Calculated properties

1. TiRuIrAl [F-43m, No. 216]: DFT (r2SCAN) C_V at 50 K 13.2 J/(mol K), C_V at 100 K 44.8 J/(mol K), C_V at 200 K 78.0 J/(mol K), C_V at 298 K 88.8 J/(mol K), C_V at 600 K 96.8 J/(mol K), C_V at 1000 K 98.8 J/(mol K)
2. Y5ZrSb6 [C2/m, No. 12]: r2SCAN+rVV10 E_above_hull 22 meV/atom, energy of cohesion 4.99 eV atom⁻¹, electronic DOS g(E_F) 0.22 per eV per atom, bare Sommerfeld coefficient 6.4 mJ/(mol K²), density ρ 6.14 g/cm^3, ΔE_f with SOC -1.290 eV atom⁻¹